We ran r2SCAN+rVV10 on As2La2Mg (P4/mbm, no. 127) and found that its ε″ (interband, 0.5 eV) is 13, its ε″ (interband, 0.75 eV) is 6.3, its ε″ (interband, 1 eV) is 4.8, its ε″ (interband, 1.25 eV) is 7.2, its ε″ (interband, 1.5 eV) is 17 and its ε″ (interband, 2 eV) is 18. When Pb2PtO6 (Pnnm) is calculated with DFT (r2SCAN), the electron effective mass along [100] is 0.41 m_e, the electron effective mass along the c axis is 0.69 m_e and the electron effective mass along b is 0.85 m_e.